Computed values

When Ca2CuZn2P3 (P63/mmc) is calculated with GW (G0W0 from r2SCAN), the Z_VBM is 0.75 and the quasi-particle pole strength at the conduction band bottom is 0.78.

We ran GW (G0W0 from r2SCAN) on CrTiF6 (P-1, #2) and found that its Z_VBM is 0.60 and its quasi-particle pole strength at the conduction band bottom is 0.63.

We ran GW (G0W0 from r2SCAN) on stannite Cu2CoSiS4 and found that its Z_VBM is 0.69 and its quasi-particle pole strength at the conduction band bottom is 0.63.

We ran GW (G0W0 from HSE06) on Ag2HgSnSeS3 (Cm, #8) and found that its Z_VBM is 0.76 and its quasi-particle pole strength at the conduction band bottom is 0.79.